r2SCAN+rVV10 predicts that amorphous Hf89Ba11 oxide (remark: a learned potential made the glass; this method failed its lab check; its conductivities tend to be low) has a Allen-Feldman thermal conductivity (600 K) of 0.870 W/(m K).